Simulation summary

Ba2PdGa3 (Fmmm) | DFT (PBEsol) | cell volume V (Z = 8): 1298 Å³
TlCuZn7Be7S16 (Cm) | r2SCAN meta-GGA | cell volume V (64 atoms): 1124 Å³
barium tellurite (P2_1/m) | HSE06 hybrid DFT | cell volume V (10 atoms): 188.8 Å³ | volume per atom: 18.88 Å³
TiRu2O7 (P21212) | r²SCAN+rVV10 | cell volume V (80 atoms): 832.0 Å³
Mn4CoCu7Al4 (P-43m) | MACE-MPA-0 (machine-learned potential) | cell volume V: 206.3 Å³ | number of formula units Z: 1 | volume per atom: 12.89 Å³
InPd (P6_3/mmc) | DFT (PBEsol) | cell volume V: 79.35 Å³ | number of atoms in the cell: 4
Rb2CeO3 (C2/m) | r2SCAN meta-GGA | cell volume V (24 atoms): 460.3 Å³
Sc4InN5 (I4/m) | MACE-MPA-0 (machine-learned potential) | cell volume V: 234.0 Å³ | number of formula units Z: 2
Co3Ni3Sn2 (R3m) | PET-OMat-S (machine-learned potential) | cell volume V (hexagonal axes, 24 atoms): 314.2 Å³
silver aluminium oxide (P6_3/mmc) | r2SCAN meta-GGA | cell volume V: 87.97 Å³ | number of formula units Z: 2
PdCu5Sn2 (Pmm2) | DFT (PBEsol) | cell volume V (8 atoms): 113.3 Å³ | volume per atom: 14.16 Å³
Mg2RuH6 (Fm-3m) | r2SCAN meta-GGA | cell volume V: 288.3 Å³ | number of formula units Z: 4 | volume per atom: 8.009 Å³